Computed values

When K2TiO3 [Imm2] is calculated with TM, the volume of the conventional unit cell (Z = 2) is 184.7 Å³.